First-principles data

With r2SCAN, we obtain for Ca3Ag2Si [P4/mmm] an atomic volume of 24.2 Å³/atom.

Calculations on amorphous Zr–Si–O–N (18.8 at.% Zr, 18 at.% Si, 42.3 at.% O and 20.9 at.% N) with r2SCAN+rVV10 (remark: a learned potential made the glass) yield an isochoric specific heat capacity from harmonic phonons at 500 K of 0.654 J/(g K) and an isochoric specific heat capacity from harmonic phonons at 600 K of 0.687 J/(g K).

Calculations on hexagonal-diamond Ge [P63/mmc] (+3% shear strain between [0001] and [11-20]) with Tersoff (force field) yield a lowest optical phonon frequency at Γ (imaginary shown as negative) of 109.3 cm⁻¹.

With HSE06 with spin–orbit coupling, we obtain for valence-band holes in ZnHfN$_2$ [P3m1] a max. power factor/τ (Seebeck magnitude ≥ 100 μV/K, T = 300 K) of 7.4 ×10¹⁰ W/(m K² s) and a max. power factor/τ (Seebeck magnitude ≥ 100 μV/K, T = 600 K) of 26 ×10¹⁰ W/(m K² s).

Calculations on MgHfTiO5 [Cmc21] (+1.6% biaxial strain in the (001) plane) with HSE06+BSE yield a lowest direct exciton binding energy of 1.107 eV, an energy of the first bright exciton of 3.812 eV and an index of refraction at 589 nm (excitons included) of 2.125.

Calculations on Pa(HPO$_3$)$_2$ [P-3m1] with r2SCAN+rVV10 yield a theoretical E$_g$^dir of 1.38 eV and a theoretical electronic band gap E$_g$ with SOC included of 1.16 eV.

Calculations on TbNiSn [Pnma] with r2SCAN yield a reflectivity at 450 nm of 43 %, a reflectivity at 550 nm of 42 %, a reflectivity at 633 nm of 47 % and a reflectivity at 650 nm of 48 %.

Calculations on MgBi$_2$HfO$_6$ [R3] with r2SCAN yield an atomic volume of 13.6 Å³/atom.

Calculations on UFe2P2 [P4/nmm] (+1.5% biaxial strain in the (001) plane) with r2SCAN (remark: doubtful; without LO-TO splitting) yield a highest phonon wavenumber at q = 0 (without LO–TO splitting) of 459 cm⁻¹.

With vdW-DF3-opt1, we obtain for Sc3WN4 [P2/c] a theoretical VBM–CBM gap of 0.00 eV.

Calculations on Ca on Ge(110) with r2SCAN yield an interface energy E$_{int}$ of -2.34 J/m2.

With r2SCAN+rVV10, we obtain for C9H14O4S [P-1] an elastic constant C$_{45}$ of -0.3 GPa, an elastic constant C$_{46}$ of 1.9 GPa and an elastic constant C$_{56}$ of 1.3 GPa.